First-principles data

formula & space group & case & theory & remark & result \\
\hline
C9H9Cl3 & P-1, no. 2 & - & r2SCAN+rVV10 & - & theoretical least direct gap 4.21 eV \\
AuSnSe2 & R-3m, no. 166 & - & r2SCAN meta-GGA & - & field gradient Vzz (Sn) 0.40 ×10²¹ V/m²; field gradient's asymmetry (Sn) 0.00; field gradient Vzz (Se) -1.70 ×10²¹ V/m²; field gradient's asymmetry (Se) 0.00 \\
Cu4SiP8 & I41/a, no. 88 & Se on the P site, site 16f at 0.09 0.14 0.37 & r2SCAN with HSE06 band edges & - & unpaired electrons (charge +1) 0.00; unpaired electrons (charge 0) 1; unpaired electrons (charge -1) 0.00 \\
Ca6SnO8 & Fm-3m, no. 225 & Ca vacancy defect & r2SCAN with HSE06 band edges & further charges may be stable & zero phonon line (electron capture at charge -1) 3.12 eV; relaxation energy (electron capture at charge -1) 0.84 eV; mean phonon energy (electron capture at charge -1) 53 meV; lower bound on the Huang Rhys factor (electron capture at charge -1) 15.9; classical barrier to nonradiative capture (electron capture at charge -1) 1.53 eV; emission peak if radiative (electron capture at charge -1) 2.27 eV \\